We ran r2SCAN+rVV10 on HfPZn (P3m1) and found that its average volume per atom is 17.4 Å³ per atom.
When Ni2VTeSe2 (P21/m) is calculated with r2SCAN+rVV10, the Ni 3d partial density of states at the Fermi level per eV per Ni atom is 0.64, the V 3d partial density of states at the Fermi level per eV per V atom is 0.40, the Te 5s partial density of states at the Fermi level per eV per Te atom is 0.009, the Te 5p partial density of states at the Fermi level per eV per Te atom is 0.44 and the Se 4p partial density of states at the Fermi level per eV per Se atom is 0.30.
We ran PBEsol on AsCsMg4P2 (P4/mmm) and found that its average volume per atom is 25.3 Å³ per atom.
When a neutral Ga-on-Se antisite (site 2 of 2) in Y4GaTeSe2 (P2/m) (32-atom cell, from the pure elements) is calculated with r2SCAN+SOC, the energy of formation is 2.85 eV.